With r2SCAN, we obtain for β′-Mg9Si5 a heat capacity at 50 K and constant volume of 52 J/(mol K), a heat capacity at 100 K and constant volume of 171 J/(mol K), a heat capacity at 200 K and constant volume of 281 J/(mol K), a heat capacity at 298 K and constant volume of 316 J/(mol K), a heat capacity at 600 K and constant volume of 340 J/(mol K) and a heat capacity at 1000 K and constant volume of 346 J/(mol K).
Calculations on hexagonal GST-124 (GeSb2Te4) (space group R-3m, no. 166) with r²SCAN+rVV10 yield a heat capacity at 50 K and constant volume of 103.6 J/(mol K), a heat capacity at 100 K and constant volume of 150.5 J/(mol K), a heat capacity at 200 K and constant volume of 168.0 J/(mol K), a heat capacity at 298 K and constant volume of 171.5 J/(mol K), a heat capacity at 600 K and constant volume of 173.6 J/(mol K) and a heat capacity at 1000 K and constant volume of 174.3 J/(mol K).